crystal & space group & system & theory & remark & defect formation energy [eV] \\
\hline
Be3ZnSe4 & P-43m & neutral Se vacancy (VSe), Se-rich & r²SCAN & - & 4.31 \\
BaPd6Sb4 & P-6m2 & neutral Sb-on-Pd antisite (6-fold site), 33-atom cell, from the pure elements & PET-OMAD-S (machine-learned potential) & - & 1.60 \\
NiCo3 & P63/mmc & neutral H in an interstitial position (H(i)), 24-atom cell, Co-rich & vdW-DF2 & doubtful: it includes the strain energy of another functional's geometry & 0.81 \\
In3Ni3Mg2 & P63/mcm & neutral H in an interstitial position (H(i)), 32-atom cell, from the pure elements & r²SCAN+rVV10 & - & -0.17 \\